Simulation summary

r2SCAN+rVV10 predicts that Fr1 Rb2 Ta1 Te4 (space group I-42m) has a m*_DOS (electrons) of 1.0 m₀, an effective density of states in the conduction band at 300 K of 2.5e+19 per cm³, an energy of the next conduction band above the lowest one of 0.00 eV, a m_h* of 1.1 m₀, a density-of-states mass m_d* for holes of 0.97 m₀ and an effective DOS N_v (T = 300 K) of 2.4e+19 per cm³.

r²SCAN predicts that ZnC2O4 (space group P21/c) has a m*_DOS (electrons) of 6.7 m₀, an effective density of states in the conduction band at 300 K of 4.3e+20 per cm³, an energy of the next conduction band above the lowest one of 0.00 eV, a m_h* of 1.5 m₀, a density-of-states mass m_d* for holes of 5.7 m₀ and an effective DOS N_v (T = 300 K) of 3.4e+20 per cm³.

r2SCAN+rVV10 predicts that Cu2 Si1 Te3 (space group Cc) has a m*_DOS (electrons) of 0.55 m₀, an effective density of states in the conduction band at 300 K of 1e+19 per cm³, an energy of the next conduction band above the lowest one of 0.18 eV, a m_h* of 0.29 m₀, a density-of-states mass m_d* for holes of 0.74 m₀ and an effective DOS N_v (T = 300 K) of 1.6e+19 per cm³.

r2SCAN+rVV10 gives C16H14F3NO3 (space group P-1) a m*_DOS (electrons) of 5.2 m₀, an effective density of states in the conduction band at 300 K of 3e+20 per cm³, an energy of the next conduction band above the lowest one of 0.30 eV, a m_h* of 45 m₀, a density-of-states mass m_d* for holes of 16 m₀ and an effective DOS N_v (T = 300 K) of 1.6e+21 per cm³.

r²SCAN gives Bi4V2O11 (space group P1) a m*_DOS (electrons) of 7.5 m₀, an effective density of states in the conduction band at 300 K of 5.1e+20 per cm³, an energy of the next conduction band above the lowest one of 0.05 eV, a m_h* of 5.6 m₀, a density-of-states mass m_d* for holes of 5.6 m₀ and an effective DOS N_v (T = 300 K) of 3.4e+20 per cm³.

r2SCAN+rVV10 gives Au1 Ba1 S1 Se2 Y1 (space group Cmcm) a m*_DOS (electrons) of 0.81 m₀, an effective density of states in the conduction band at 300 K of 1.8e+19 per cm³, an energy of the next conduction band above the lowest one of 0.19 eV, a m_h* of 0.56 m₀, a density-of-states mass m_d* for holes of 0.64 m₀ and an effective DOS N_v (T = 300 K) of 1.3e+19 per cm³.

r²SCAN gives Ag1 F6 K1 Se1 (space group P312) a m*_DOS (electrons) of 1.9 m₀, an effective density of states in the conduction band at 300 K of 6.7e+19 per cm³, an energy of the next conduction band above the lowest one of 0.67 eV, a m_h* of 40 m₀, a density-of-states mass m_d* for holes of 42 m₀ and an effective DOS N_v (T = 300 K) of 6.9e+21 per cm³.

r2SCAN+rVV10 gives H4 Mo1 N1 Ni1 Se4 (space group P1) a m*_DOS (electrons) of 3.3 m₀, an effective density of states in the conduction band at 300 K of 1.5e+20 per cm³, an energy separation to the next conduction band of the same spin of 0.55 eV, a m_h* of 1.9 m₀, a density-of-states mass m_d* for holes of 3.4 m₀ and an effective DOS N_v (T = 300 K) of 1.6e+20 per cm³.

r²SCAN predicts that F6 Fr2 Na1 Yb1 (space group Fm-3m) has a m*_DOS (electrons) of 20 m₀, an effective density of states in the conduction band at 300 K of 2.3e+21 per cm³, an energy separation to the next conduction band of the same spin of 4.36 eV, an energy of the opposite-spin conduction band minimum above the CBM of 4.39 eV, a density-of-states mass m_d* for holes of 42 m₀ and an effective DOS N_v (T = 300 K) of 6.9e+21 per cm³.

r²SCAN gives F5 K1 O1 Rb2 Ti1 (space group I4mm) a m*_DOS (electrons) of 18 m₀, an effective density of states in the conduction band at 300 K of 1.9e+21 per cm³, an energy of the next conduction band above the lowest one of 0.69 eV, a m_h* of 11 m₀, a density-of-states mass m_d* for holes of 15 m₀ and an effective DOS N_v (T = 300 K) of 1.4e+21 per cm³.

r²SCAN gives La1 P3 Si1 (space group Pna21) a m*_DOS (electrons) of 1.3 m₀, an effective density of states in the conduction band at 300 K of 3.8e+19 per cm³, an energy of the next conduction band above the lowest one of 0.00 eV, a m_h* of 2.5 m₀, a density-of-states mass m_d* for holes of 4.2 m₀ and an effective DOS N_v (T = 300 K) of 2.1e+20 per cm³.

r2SCAN+rVV10 gives Li1 Pu1 Rb1 Te3 (space group Cmcm) a m*_DOS (electrons) of 7.1 m₀, an effective density of states in the conduction band at 300 K of 4.8e+20 per cm³, an energy separation to the next conduction band of the same spin of 0.00 eV, a m_h* of 2.0 m₀, a density-of-states mass m_d* for holes of 2.8 m₀ and an effective DOS N_v (T = 300 K) of 1.2e+20 per cm³.

r2SCAN+rVV10 gives Br1 Dy1 H2 (space group R-3m) a m*_DOS (electrons) of 2.6 m₀, an effective density of states in the conduction band at 300 K of 1.1e+20 per cm³, an energy of the next conduction band above the lowest one of 0.40 eV, a m_h* of 0.27 m₀, a density-of-states mass m_d* for holes of 0.65 m₀ and an effective DOS N_v (T = 300 K) of 1.3e+19 per cm³.

r2SCAN+rVV10 gives zinc indium sulfide (space group R3m) a m*_DOS (electrons) of 0.17 m₀, an effective density of states in the conduction band at 300 K of 1.8e+18 per cm³, an energy of the next conduction band above the lowest one of 0.39 eV, a m_h* of 0.81 m₀, a density-of-states mass m_d* for holes of 2.3 m₀ and an effective DOS N_v (T = 300 K) of 8.8e+19 per cm³.

r²SCAN gives Ba2 O6 Po1 Sr1 (space group R-3) a m*_DOS (electrons) of 0.63 m₀, an effective density of states in the conduction band at 300 K of 1.3e+19 per cm³, an energy of the next conduction band above the lowest one of 3.40 eV, a m_h* of 3.5 m₀, a density-of-states mass m_d* for holes of 10 m₀ and an effective DOS N_v (T = 300 K) of 8.4e+20 per cm³.

r2SCAN+U gives Cr1 La1 O6 Re1 (space group P-31c) a m*_DOS (electrons) of 2.2 m₀, an effective density of states in the conduction band at 300 K of 8e+19 per cm³, an energy separation to the next conduction band of the same spin of 0.10 eV, a m_h* of 14 m₀, a density-of-states mass m_d* for holes of 11 m₀ and an effective DOS N_v (T = 300 K) of 8.9e+20 per cm³.